Formula, Space group, Theory, Total spin moment [μB/formula unit]
As3Pt10Te17, No. 1, r2SCAN meta-GGA, 0.00